Simulation summary

Li4BaSb2 (P63/mmc), temperature: 600, bands: hse06, doping: 20 by Boltzmann transport at a constant relaxation time (r2SCAN's bands fitted to HSE06's, with spin-orbit coupling) => S (n-type, 10²⁰ cm⁻³, 600 K, constant τ) -227 μV/K, electron m*_cond at n = 10²⁰ cm⁻³ and 600 K 0.66 m₀, n-type Nv*K* at 600 K and a carrier density of 10²⁰ cm⁻³ 2.8, doping-optimized n-type power factor at 600 K for a 10 fs scattering time 24.7 μW/(cm K²), doping-optimised n-type power factor along the most favourable axis at 600 K for a 10 fs scattering time 35.7 μW/(cm K²), best-to-worst-axis S²σ ratio at 600 K, at the electron concentration that maximises the best-axis S²σ 1.9
orthorhombic NaCdSb (Pnma, orthorhombic), temperature: 600, doping: 20 by a constant relaxation time in r2SCAN with spin-orbit coupling => S (n-type, 10²⁰ cm⁻³, 600 K, constant τ) -113 μV/K, thermopower at 600 K for hole doping of 10²⁰ cm⁻³ within the constant scattering time approximation 166 μV/K